DFT results

According to PBE+D3, LaAl in #63 has a unit cell volume of 406.6 Å³, a number of atoms in the cell of 16 and a volume per atom of 25.41 Å³. According to GGA-PBEsol, Cs<sub>2</sub>SnCl<sub>2</sub>I<sub>4</sub> in #139 has a cell volume V of 715.9 Å³, a number of atoms in the cell of 18 and a volume per atom of 39.77 Å³. At the PET-MAD-S 1.6 (machine-learned potential) level, ZrVN<sub>2</sub> in #166 shows a unit-cell volume (hexagonal axes, 12 atoms) of 124.6 Å³. According to r²SCAN, Hf3SiC in Cmcm has a unit-cell volume (Z = 4) of 327.8 Å³. According to GGA-PBEsol, Li<sub>2</sub>VSe<sub>2</sub> in #115 has a cell volume of 102.6 Å³ and a number of atoms in the cell of 5. At the r²SCAN level, PaCo<sub>3</sub>P in #107 shows a volume of the conventional unit cell of 135.1 Å³ and a number of atoms in the cell of 10. According to PET-MAD-S 1.6 (machine-learned potential), TiSiC<sub>2</sub> in #186 has a conventional cell volume of 93.95 Å³ and a number of formula units Z of 2. According to r2SCAN+rVV10, K<sub>2</sub>LiYBi<sub>2</sub> in #26 has a conventional cell volume of 406.7 Å³, a number of atoms in the cell of 12 and a volume per atom of 33.89 Å³. At the LAK level, SrMg<sub>2</sub>Pb in #123 shows a conventional cell volume of 125.6 Å³, a number of formula units Z of 1 and a volume per atom of 31.39 Å³. According to PET-MAD-S 1.6 (machine-learned potential), beta-LiAsSe<sub>2</sub> has a cell volume V (Z = 4) of 364.1 Å³. According to GGA-PBEsol, platinum manganese (MnPt) in #51 has a volume of the unit cell (4 atoms) of 55.15 Å³. At the r2SCAN+rVV10 level, Dy<sub>3</sub>CdO<sub>2</sub>(BH<sub>4</sub>)<sub>2</sub>Br<sub>4</sub>F in #143 shows a unit cell volume (21 atoms) of 304.1 Å³ and a volume per atom of 14.48 Å³. At the r2SCAN+rVV10 level, Bi<sub>7</sub>RhSb<sub>24</sub>Se<sub>48</sub> in #8 shows a unit cell volume (160 atoms) of 4530 Å³ and a volume per atom of 28.31 Å³. According to r2SCANh, ZnGa<sub>14</sub>GeN<sub>16</sub> in #111 has a unit cell volume (32 atoms) of 361.0 Å³ and a volume per atom of 11.28 Å³. At the r²SCAN level, CsKGa<sub>2</sub>H<sub>8</sub> in #148 shows a unit cell volume (hexagonal axes) of 662.0 Å³ and a number of formula units Z of 3. At the GGA-PBEsol level, MnFeCo<sub>3</sub>NiPd<sub>2</sub> in #12 shows a cell volume V (Z = 2) of 190.7 Å³.